r2SCAN with HSE06 band edges predicts that the $\mathrm{N_{O}}$ defect in normal spinel MgAl$_2$O$_4$ has an emission width at 300 K (electron capture at charge 0) of 0.80 eV. r2SCAN+rVV10 with HSE06 band edges predicts that the $\mathrm{Ir_{W}}$ defect in 2H-WSe$_2$ in P6$_3$/mmc (remark: further charges may be stable) has an emission width at 300 K (electron capture at charge +1) of 0.16 eV.